DFT results

Mg3AsCl3 (Pm)
functional: PBEsol
unit cell volume: 198.8 Å³
number of atoms in the cell: 7
volume per atom: 28.40 Å³

K2Cd3SnP4 (Cm)
functional: PET-MAD-S 1.6+D3(BJ) (machine-learned potential)
unit cell volume: 506.6 Å³
number of atoms in the cell: 20
volume per atom: 25.33 Å³